Calculated properties

ZrSe3 in P21/m, no. 11 by optPBE-vdW => unit cell volume 201.2 Å³, number of atoms in the cell 8